Computed values

Task: estimate the r2SCAN result for trigonal Bi2 P2 Sc3 Ti1 (space group P3m1, trigonal).
Answer: lowest optical phonon at the zone centre (negative if imaginary) 57.46 cm⁻¹

Q: What does MACE-MPA-0 (machine-learned potential) give for Ba5Bi2OSe (space group P4/mmm)?
A: The bulk modulus is 30 GPa.

Task: estimate the r2SCAN result for cubic Ga1 Nd3 (space group Pm-3m, cubic).
Answer: permittivity at 633 nm (ε1) -5.7 and permittivity at 633 nm (ε2) 32

Q: What does r2SCAN give for monoclinic Mg1 Pd1 Pt4 (space group P21/m, monoclinic)?
A: The states at the Fermi level per eV per atom of its element (Pd 4d) is 0.98 and the states at the Fermi level per eV per atom of its element (Pt 5d) is 1.16.

Task: estimate the r2SCAN result for an isolated Mo solute atom in Ti2AlC MAX phase (remark: it replaces Ti).
Answer: heat of solution at saturation 0.34 eV and change of volume -3.6 Å³ per solute atom

Q: What does r²SCAN+rVV10 give for the (100) surface of MnFeGa2 (space group I4/mmm)?
A: The surface energy is 1.71 J/m².

Task: estimate the r2SCAN result for orthorhombic Am1 F6 K2 (space group Immm, orthorhombic).
Answer: electron density of states mass 23 m_e, effective density of conduction states at 300 K 2.7e+21 per cm³, distance to the next conduction band of its spin 0.44 eV, hole density of states mass 31 m_e, effective density of valence states at 300 K 4.3e+21 per cm³ and distance to the next valence band of its spin 0.00 eV

Task: estimate the r2SCAN result for Hf3Si2 (space group P4/mbm).
Answer: thermal pressure at 300 K (a) 3.2 MPa/K, thermal pressure at 300 K (b) 3.2 MPa/K and thermal pressure at 300 K (c) 2.9 MPa/K